First-principles data

As measured, CrI2 (Cmc21) has a formation enthalpy of -159 kJ/mol (orthorhombic). Calculations on orthorhombic chromium(II) iodide with r²SCAN+U+rVV10 yield a formation energy from the elements of -0.57 eV atom⁻¹.
With PET-OMat-S (machine-learned potential), we obtain for LiIn2AsS2 in I-4m2 an elastic tensor component C44 of 25.13 GPa, a VRH Poisson's ratio of 0.282, a polycrystalline longitudinal elastic wave velocity vl of 3.992 km/s, a transverse sound velocity vt of the polycrystalline aggregate of 2.201 km/s and an elastic Debye temperature θD of 248.5 K.
Calculations on Sc8C3S4F in R-3m with r2SCAN yield a ρλ along the worst axis of 26.2 ×10⁻¹⁶ Ω m².
With r²SCAN+rVV10, we obtain for RbCaLaCl6 in P-31c a distance between the nearest calcium and chlorine atoms of 2.73 Å, a distance between the nearest lanthanum and chlorine atoms of 2.79 Å and a distance between the nearest rubidium and chlorine atoms of 3.25 Å.